Calculations on Au(111) on top of orthorhombic perovskite-structured LaScO3(100) with r2SCAN+rVV10 yield an interfacial distance of 2.14 angstrom.

Calculations on Ti6MoAl5 (No. 65) with PBEsol (remark: without LO-TO splitting) yield a highest-frequency Γ mode without LO–TO splitting of 365 cm⁻¹.

Calculations on Sr8PdAu2 (No. 12) with r2SCAN yield a N(E_F) with SOC of 0.64 per eV per atom.

Calculations on TaAg3 (No. 187) with r2SCAN yield a density of states N(E) averaged over approximately E_F ± 0.2 eV of 0.449 states/eV per atom, a mean magnitude of the group velocity on the Fermi surface of 6.490 10⁵ m/s, a VRH shear modulus G of 38.24 GPa, an E_VRH of 104.3 GPa, an elastic stiffness coefficient c11 of 201.5 GPa and an elastic stiffness coefficient c12 of 129.7 GPa.

With optB86b-vdW, we obtain for In(Hg) in HgS (No. 136) (1 in every 16 substituted) a calculated HOMO-LUMO gap of 0.000 eV.

With r2SCAN, we obtain for Sc2Pd5Cu (No. 55) a Bader volume averaged over Sc sites of 9.8 Å3, a Bader volume averaged over Pd sites of 17.9 Å3 and a Bader volume averaged over Cu sites of 13.2 Å3.

With r2SCAN, we obtain for LiGdW2O8 (P-1) an opposite-spin valence band edge below the VBM of 0.03 eV and an opposite-spin conduction band edge above the CBM of 0.01 eV.

Calculations on electron carriers in defect chalcopyrite CdAl2Se4 (No. 82) with HSE06+SOC yield a thermopower at 600 K for a doping level of 1e+18 cm⁻³ of -388 uV/K, a thermopower at 600 K for a doping level of 1e+19 cm⁻³ of -200 uV/K and a thermopower at 600 K for a doping level of 1e+20 cm⁻³ of -65 uV/K.

With r2SCAN+U, we obtain for Zn2Ni3O8 (P63mc) an energy above the ground-state hull of 104 meV per atom and a ρ of 5.74 g/cm³.

Calculations on LaGa2Sn2 (No. 63) with r2SCAN yield a volume of 24.3 Å³/atom.

Calculations on the (001) face of Bi4MnS7 (No. 12) (S termination above Bi, from the bulk band edges) with HSE06 yield an E_vac − E_VBM of 5.38 eV.

With r2SCAN, we obtain for GdLu7O12 (No. 24) an elastic shear modulus of 72.1 GPa, an elastic modulus (E) of 188 GPa, a Poisson's ratio ν of 0.30, a ρ of 9.26 g/cm³, a bulk modulus −V(∂P/∂V) of 160 GPa and a universal anisotropy index A^U of 0.09.